Simulation summary

formula & space group & system & theory & result & experiment \\
\hline
GaAl4Sb5 & Imm2 & - & HSE06 with spin-orbit coupling & HSE06 spin splitting at the conduction band minimum 4 meV; HSE06+SOC band gap 1.38 eV; HSE06 spin-splitting energy ΔE at the VBM 0.000 meV; VBM k-linear spin-splitting strength (HSE06+SOC) 0.0304 eV Å; offset of the smallest direct gap above the band gap from the HSE06 hybrid functional with spin-orbit interaction 0.26 eV; valley splitting Δv of the valence band edge at the HSE06 level 0.000 meV & Al0.8Ga0.2Sb (alloy, F-43m): band gap = 1.49 eV (300 K, cast ingot, p-type 8.6e17 to 2.8e18 cm-3, optical) \\
Re3Pd & P6_3/mmc, #194 & (0001)-oriented surface & DFT-r2SCAN & specific surface energy 2.79 J m-2 & - \\
VMn2Ga5 & I4/mmm, #139 & - & DFT-r2SCAN & V 3d partial density of states at the Fermi level per eV per V atom 1.19; Mn 3d partial density of states at the Fermi level per eV per Mn atom 0.54; Ga 4s partial density of states at the Fermi level per eV per Ga atom 0.026; Ga 4p partial density of states at the Fermi level per eV per Ga atom 0.14 & - \\
Na2LiNpBr6 & R3, #146 & - & r2SCAN+U & formation energy from the elements -1.83 eV atom⁻¹ & - \\